| crystal | space group | case | method | remark | result | observed |
|---|---|---|---|---|---|---|
| CuPS3 | P42/mnm | pressure: 6 GPa | DFT-PBEsol | doubtful | mean electronic dielectric constant ε∞ 9.367; zero-frequency electronic refractive index (directional average) 3.061 | - |
| Zn4Cd2SeS5 | P1 | - | DFT-PBEsol | - | heat of formation -0.7 eV atom⁻¹ | - |
| VO(010) surface | Pmmn | on: cation | r2SCAN+U | - | E_ads(CO) on a metal or metalloid ion -1.25 eV; E_ads(H2O) on a metal or metalloid ion -0.71 eV; relative energy of adsorption ΔEad(CO) − ΔEad(H2O) at a surface metal or metalloid ion -0.54 eV | - |
| Cd2TeSe | R3m | - | DFT (r2SCAN) | - | κL along a at 300 K (BTE, r2SCAN) 4.34 W m⁻¹ K⁻¹; phonon thermal conductivity along b at 300 K from r²SCAN Boltzmann transport calculations 4.34 W m⁻¹ K⁻¹; lattice contribution to the c-axis thermal conductivity at 300 K from Boltzmann transport theory at the r2SCAN level 4.25 W m⁻¹ K⁻¹; MFP below which phonons contribute 50% of κ_lat at 300 K (r²SCAN, BTE) 125.6 nm; isotropic average of the lattice thermal conductivity tensor at 300 K without isotopic disorder (phonon Boltzmann equation, r2SCAN meta-GGA) 4.37 W m⁻¹ K⁻¹; r2SCAN BTE 4ph share of heat-carrying phonon scattering at T = 300 K 26.2 % | - |
| ScF3 | R-3c | - | DFT (r2SCAN) | - | wavenumber of the most intense infrared band 464 cm⁻¹; integrated molar absorption coefficient of the strongest IR band 1045 km/mol; sum of IR intensities 2114 km/mol; highest LO frequency of the IR-active modes 671 cm⁻¹ | - |
| Sc3GeSe2 | Immm | - | DFT-PBEsol | without LO-TO splitting | ω_max(Γ) 261 cm⁻¹ | - |
| Cs3As2Cl9 | P-3m1 | conduction-band electrons | HSE06 with spin–orbit coupling | - | thermopower at 900 K for a doping level of 1e+18 cm⁻³ -707 uV/K; thermopower at 900 K for a doping level of 1e+19 cm⁻³ -509 uV/K; thermopower at 900 K for a doping level of 1e+20 cm⁻³ -311 uV/K; thermopower at 900 K for a doping level of 1e+21 cm⁻³ -117 uV/K | - |
| SrRu2O6 | P-31m | - | HSE06 fit to orders, Monte Carlo | classical, and 367 K with the quantum factor | T_N from exchange constants fitted to HSE06 energies of spin configurations 220 K | Néel temperature 560 K |